Computed values

* HfTa3Ge (space group P4/nmm, No. 129): DFT (PBE) total magnetic moment 0.00 μB per formula unit
* Hf2CoGa8 (space group P4/mmm, No. 123): r2SCAN meta-GGA net magnetic moment per formula unit 0.00 μB
* MgTiNb7Ge4C6 (space group Pm, No. 6): r2SCAN meta-GGA net magnetic moment per formula unit 0.00 μB
* Mn7CrCo4Ge4 (space group P-43m, No. 215): MS-PBEl (remark: doubtful; another spin order may be lower) net magnetic moment per formula unit 11.00 μB
* Th3Ni3Bi4 (space group I-43d, No. 220): r2SCAN meta-GGA total magnetic moment 0.00 μB per formula unit
* Ag2ReCl6 (space group R-3): r2SCAN+rVV10 total spin moment per formula unit 0.00 μB
* NbMoMn4InSn (space group P4/mmm, No. 123): r2SCAN meta-GGA net magnetic moment 11.15 μB per formula unit
* Li2SbO(BO3) (space group Cc, No. 9): r2SCAN meta-GGA net magnetic moment 0.00 μB per formula unit
* Ba2GdAlO5 (space group P2_1/m, No. 11): r2SCAN meta-GGA net moment 0.00 μB per formula unit
* manganese disulfide (MnS2) (space group R-3m, No. 166): optB86b-vdW (remark: other calculations of this phase find no net moment) net magnetic moment 2.80 μB per formula unit
* HfFeGe (space group I4/mmm, No. 139): BEEF-vdW net moment per formula unit 2.09 μB
* Pd4P (space group Cmmm, No. 65): r2SCAN meta-GGA magnetic moment per formula unit 0.00 μB